- LaTiPd₂ (P4/mmm), at the lattice parameters of LaScPd₂: GGA-PBEsol (remark: doubtful) average v_F 3.089 10⁵ m/s
- TiNi₂Pt (P4/mmm), +3% (001) biaxial strain, out-of-plane dimension fixed: GGA-PBEsol average v_F 1.778 10⁵ m/s, strain energy per atom 33.06 meV per atom, average in-plane normal stress (+ tensile, − compressive) 13.47 GPa
- AgGe (Cmcm): r²SCAN+D3(BJ)-ATM (remark: doubtful) average v_F 9.562 10⁵ m/s
- La2Au (Fm-3m): HSE (remark: doubtful) average v_F 3.974 10⁵ m/s
- scandium monophosphide (Pm3̄m): GGA-PBEsol (remark: doubtful) average v_F 3.084 10⁵ m/s
- Nb₂MnRu (Fm3̄m): HSE12 average v_F 5.708 10⁵ m/s, Hill shear modulus 119.0 GPa, Hill-averaged Young's modulus 308.4 GPa, stiffness matrix element C11 435.1 GPa, stiffness matrix element C12 160.5 GPa, stiffness matrix element C44 108.1 GPa
- B2 MnPd (Pm3̄m), -2% (110) biaxial strain: LDA (remark: not the ground state; doubtful) average v_F 4.230 10⁵ m/s, strain energy per atom 10.60 meV per atom
- Hf₂MnRh (P4/mmm), +1.6% uniaxial strain parallel to [110]: LDA (remark: doubtful) average v_F 3.763 10⁵ m/s
- In₂AgZn (P4mm): LDA (remark: doubtful) average v_F 11.17 10⁵ m/s
- InBi2 (P6/mmm), +1.6% uniaxial strain along [1-100], other dimensions held: rev-vdW-DF2 (remark: doubtful) average v_F 10.13 10⁵ m/s
- SrTaO₂ (C2/m), at the lattice parameters of CaTaO₂: r²SCAN (remark: doubtful) average v_F 6.400 10⁵ m/s
- InGaTe₂ (P4/mmm), 6 GPa: LDA (remark: doubtful) average v_F 8.246 10⁵ m/s
- Sr₂RhZn (R3m): GGA-PBEsol (remark: doubtful) average v_F 4.078 10⁵ m/s
- MgCd (P4/mmm), at the lattice parameters of PdCd: HSE03+SOC (remark: doubtful) average v_F 12.93 10⁵ m/s
- WZrGe2 (P-6m2): vdW-DF3-opt2 average v_F 3.840 10⁵ m/s
- CaAl₂Sb (P4/mmm), at the lattice parameters of CaIn₂Sb: rev-vdW-DF2 (remark: doubtful) average v_F 6.757 10⁵ m/s
- ThPb (Pm3̄m): GGA-PBEsol (remark: doubtful) average v_F 3.522 10⁵ m/s
- Sc₂HfGa (P4/mmm): GGA-PBEsol (remark: doubtful) average v_F 2.808 10⁵ m/s
- SrLa (P4/nmm), at the lattice parameters of CaLa: GGA-PBEsol (remark: doubtful) average v_F 2.039 10⁵ m/s